First-principles data

At the DFT-r2SCAN level, MgB9N (R-3m, no. 166) shows a ∂Eg/∂p of -4.2 meV/GPa, a calculated ∂Eg/∂(ln V) of 0.91 eV, a calculated V(∂Eg^dir/∂V) of 0.79 eV and a bulk modulus of 215 GPa.
At the DFT-r2SCAN level, Nd2W2O7(TeO3)2 (P-1, no. 2) (remark: 4f levels left out) shows a ∂Eg/∂p of -15.7 meV/GPa, a calculated ∂Eg/∂(ln V) of 1.09 eV, a calculated V(∂Eg^dir/∂V) of 2.12 eV and a bulk modulus of 69.3 GPa.